[r2SCAN+rVV10] monoclinic Au1 Cs1 Rb1 Sb1 in P2₁/m, monoclinic: electron effective mass along b = 0.35 mₑ, electron mass 6° off the a-axis = 0.52 mₑ, electron effective mass at 6° from the normal to the ab plane = 1.0 mₑ
[r2SCAN meta-GGA] monoclinic Ag1 Cs1 F6 Na1 in C2, monoclinic: me* at 2° from [101] = 10 mₑ
[r2SCAN+rVV10] trigonal Br6 Mg1 Tl1 Y1 in P-31c, trigonal: electron effective mass in the ab plane = 1.2 mₑ, electron mass parallel to the c-axis = 2.2 mₑ
[r2SCAN+rVV10] monoclinic As2 N1 Pt1 Sr6 in P2₁/c, monoclinic: electron mass 5° off the a-axis = 0.57 mₑ, electron effective mass at 5° from the normal to the ab plane = 1.0 mₑ, electron effective mass along b = 1.1 mₑ
[r2SCAN meta-GGA] tetragonal Ag1 Cl6 Os1 in P4₂/m, tetragonal: electron effective mass in the ab plane = 5.2 mₑ, electron mass parallel to the c-axis = 2.5 mₑ
[r2SCAN+U+rVV10] Tl2CaMnBr6 in R-3: electron effective mass in the ab plane = 0.99 mₑ, electron mass parallel to the c-axis = 0.52 mₑ
[r2SCAN meta-GGA] monoclinic Mn1 Na2 Np2 S6 in C2/m, monoclinic: electron mass 2° off the a-axis = 18 mₑ, electron effective mass along b = 24 mₑ
[r2SCAN meta-GGA] monoclinic Bi1 La1 O3 in P2₁/c, monoclinic: electron effective mass along b = 0.45 mₑ, effective electron mass along c* = 0.66 mₑ, electron effective mass along the a axis = 1.6 mₑ
[r2SCAN+rVV10] Cs5ClF4 in C2/m: me* at 17° from [101] = 0.46 mₑ, electron effective mass along b = 0.48 mₑ, effective electron mass m*e (∥ [10−1]) = 0.50 mₑ
[r2SCAN meta-GGA] orthorhombic Cu2 H1 O5 V1 in P2₁2₁2₁, orthorhombic: electron effective mass along b = 9.5 mₑ, electron effective mass along the a axis = 42 mₑ
[r2SCAN meta-GGA] monoclinic Ge1 Mg4 S6 in Cc, monoclinic: electron effective mass at 17° from the normal to the bc plane = 0.34 mₑ, conduction-band effective mass at 17° from the c axis = 0.36 mₑ, electron effective mass along b = 0.37 mₑ
[r2SCAN+rVV10] monoclinic Cu2 K2 Pu1 Se4 in C2/m, monoclinic: electron mass 2° off the a-axis = 2.2 mₑ, electron effective mass along b = 17 mₑ, electron effective mass at 2° from the normal to the ab plane = 35 mₑ
[r2SCAN meta-GGA] hexagonal C1 Se1 Y2 in P6₃/mmc, hexagonal: electron effective mass in the ab plane = 0.22 mₑ, electron mass parallel to the c-axis = 0.72 mₑ
[r2SCAN+rVV10] monoclinic sodium yttrium chloride: electron mass 17° off the a-axis = 5.1 mₑ, electron effective mass at 17° from the normal to the ab plane = 11 mₑ, electron effective mass along b = 15 mₑ
[r2SCAN+U] triclinic Cr1 Mg1 O7 P2 in P-1, triclinic: electron mass 7° off the a-axis = 2.0 mₑ, me* at 15° from b = 3.6 mₑ
[r2SCAN meta-GGA] Ca2SeS in P4/nmm: electron effective mass in the ab plane = 0.41 mₑ, electron mass parallel to the c-axis = 0.44 mₑ
[r2SCAN+rVV10] tetragonal Ca2 O1 P2 Ra2 in I4/mmm, tetragonal: electron effective mass in the ab plane = 0.23 mₑ, electron mass parallel to the c-axis = 1.3 mₑ
[r2SCAN+U] orthorhombic Br7 Ce2 Rb1 in Cmmm, orthorhombic: electron mass parallel to the c-axis = 42 mₑ
[r2SCAN+rVV10] C18H18ClN3O4 in P1: electron mass 2° off the a-axis = 3.4 mₑ, me* at 6° from b = 37 mₑ
[r2SCAN+rVV10] monoclinic At2 Br1 in C2, monoclinic: conduction-band effective mass at 2° from the c axis = 0.34 mₑ, electron effective mass along b = 1.5 mₑ, electron effective mass at 2° from the normal to the bc plane = 4.4 mₑ
[r2SCAN meta-GGA] tetragonal Hf3 O8 Si1 in I-42m, tetragonal: electron effective mass in the ab plane = 1.3 mₑ, electron mass parallel to the c-axis = 6.0 mₑ
[r2SCAN+rVV10] CaLaPS in R3m: electron effective mass in the ab plane = 0.39 mₑ, electron mass parallel to the c-axis = 0.36 mₑ
[r2SCAN meta-GGA] monoclinic Al1 F8 In1 Mg2 in C2/m, monoclinic: electron effective mass along b = 0.64 mₑ, electron mass 10° off the a-axis = 1.0 mₑ, electron effective mass at 10° from the normal to the ab plane = 2.1 mₑ
[r2SCAN+rVV10] rhombohedral I12 Pt1 Tb7 in R-3, rhombohedral: electron effective mass in the ab plane = 0.94 mₑ, electron mass parallel to the c-axis = 0.73 mₑ